According to PBEsol, B2 GaRh (#221) has a density of states within about 0.2 eV of the Fermi energy of 0.411 states/eV per atom and a Fermi-surface average of v_F of 4.565 10⁵ m/s.

At the v2-sregTM level, Sn₂Pt₃NiLa₄ (#8) (ε_biax = -1% in the (010) plane) shows a density of states within about 0.2 eV of the Fermi energy of 0.712 states/eV per atom.

According to TM, CuAgCa (#129) has a density of states within about 0.2 eV of the Fermi energy of 0.474 states/eV per atom.

According to PBEsol, InNiPtMg (#216) (+2% [111] uniaxial strain) has a density of states within about 0.2 eV of the Fermi energy of 0.514 states/eV per atom, a Fermi-surface average of v_F of 6.625 10⁵ m/s, an E_strained − E_unstrained of 3.204 meV/atom and a uniaxial tensile stress (negative in compression) of 3.419 GPa.

According to r2SCAN, Bi2Sb2Se3Te3 (Pm) has a density of states within about 0.2 eV of the Fermi energy of 0.144 states/eV per atom.

At the rMS-RPBEl level, WMnNiAl (F-43m) (+4.5% shear strain between [001] and [110]) shows a density of states within about 0.2 eV of the Fermi energy of 1.051 states/eV per atom, a Fermi-surface average of v_F of 2.706 10⁵ m/s, an E_strained − E_unstrained of 10.66 meV/atom and a shear stress τ of 5.856 GPa.

According to SCAN, NiPtCo₆ (#25) has a density of states within about 0.2 eV of the Fermi energy of 0.773 states/eV per atom, a degree of spin polarisation around E_F of -60.64 % and a maximum site-projected spin moment of 1.914 Bohr magnetons.

According to MS2, Sn₂CdSe₂Te (#156) (ε_biax = +1.5% in the (0001) plane) has a density of states within about 0.2 eV of the Fermi energy of 0.022 states/eV per atom.

According to LAK, AlZnLa (#12) (in the unit cell of LaNiAl) (remark: doubtful: a control may not isolate what it is meant to, or may not be quite as described) has a density of states within about 0.2 eV of the Fermi energy of 0.355 states/eV per atom.

At the r2SCAN level, TlAg₂Se₂ (#139) (in the unit cell of Cu₂TlSe₂) shows a density of states within about 0.2 eV of the Fermi energy of 0.539 states/eV per atom.

At the optPBE-vdW level, a (110)-oriented CoMn₂Cr surface (#123) (slab thickness = 6.0 Å) (remark: doubtful) shows a density of states within about 0.2 eV of the Fermi energy of 0.941 states/eV per atom, a degree of spin polarisation around E_F of -0.69 % and a maximum site-projected spin moment of 2.801 Bohr magnetons.

At the PBEsol level, tetragonal SRO (#140) (at a pressure of 3 GPa) shows a density of states within about 0.2 eV of the Fermi energy of 0.547 states/eV per atom, a degree of spin polarisation around E_F of -19.33 % and a maximum site-projected spin moment of 0.828 Bohr magnetons. As measured, SrRuO3 (perovskite, Pnma) at ambient pressure has an ordered moment of 1.4 μB (for Ru, neutron diffraction).

According to WC, Au₃Ta (#187) has a density of states within about 0.2 eV of the Fermi energy of 0.455 states/eV per atom and a Fermi-surface average of v_F of 6.113 10⁵ m/s.

According to r2SCAN, CuCo₂Hf₄ (#166) (-1.2% [0001] uniaxial strain) has a density of states within about 0.2 eV of the Fermi energy of 0.896 states/eV per atom, an E_strained − E_unstrained of 0.866 meV/atom and a uniaxial tensile stress (negative in compression) of -1.384 GPa.

According to r2SCAN, AlCuIr₂ (#99) (in the unit cell of Ag₂CuAl) has a density of states within about 0.2 eV of the Fermi energy of 0.867 states/eV per atom, a Fermi-surface average of v_F of 3.150 10⁵ m/s, an isotropically averaged Drude plasma energy of 4.631 eV, an intraband plasma frequency ω_p (E ∥ ab) of 5.281 eV, a Drude plasma frequency for light polarized along c of 2.928 eV and an orientationally averaged ρλ figure of merit of 9.837 10⁻¹⁶ Ω m².

According to HSEsol, Ti3AlC (Pm-3m) has a density of states within about 0.2 eV of the Fermi energy of 0.392 states/eV per atom.

At the HSE06 level, AuPd₂Te₆ (#162) (ε_biax = +2.4% in the (0001) plane) shows a density of states within about 0.2 eV of the Fermi energy of 0.461 states/eV per atom.

According to LDA (VWN), IrPd₅Mo₂ (#38) ([100], [001] shear strain component = +1.12%) has a density of states within about 0.2 eV of the Fermi energy of 0.801 states/eV per atom.

At the LDA level, ZrSiC₂ (#31) shows a density of states within about 0.2 eV of the Fermi energy of 0.197 states/eV per atom.

According to SCAN, Cu₃Pt₂Mo₃ (#155) has a density of states within about 0.2 eV of the Fermi energy of 0.514 states/eV per atom.

According to HSE06, hexagonal InNi₃ (ε_biax = +4.5% in the (11-20) plane) has a density of states within about 0.2 eV of the Fermi energy of 0.262 states/eV per atom, a degree of spin polarisation around E_F of -11.55 % and a maximum site-projected spin moment of 0.802 Bohr magnetons.

At the PBEsol level, Sn₂PdBa (#63) shows a density of states within about 0.2 eV of the Fermi energy of 0.533 states/eV per atom, a shear modulus (VRH average) of 27.24 GPa, a modulus of elasticity (Hill average) of 71.12 GPa, a Hill-averaged Poisson ratio of 0.305, a longitudinal sound velocity v_l (polycrystalline) of 3.635 km/s and a transverse elastic wave velocity in the polycrystal of 1.924 km/s.

According to r2SCAN, InPt₆Co (#123) (ε_biax = +0.5% in the (001) plane) (remark: not the ground state) has a density of states within about 0.2 eV of the Fermi energy of 0.777 states/eV per atom, a degree of spin polarisation around E_F of 5.10 %, a maximum site-projected spin moment of 2.357 Bohr magnetons, an E_strained − E_unstrained of 0.577 meV/atom and an avg. in-plane stress (+ = tension) of 1.232 GPa.

According to HSE06, a (010)-oriented HfY₅N₆ surface (#12) (slab thickness = 15.2 Å) has a density of states within about 0.2 eV of the Fermi energy of 0.205 states/eV per atom.